Computed values

At the r2SCAN+rVV10 level, C₁₅H₁₂BrClN₂O₃ (Cc, #9) shows a volume per atom of 10 Å^3/atom.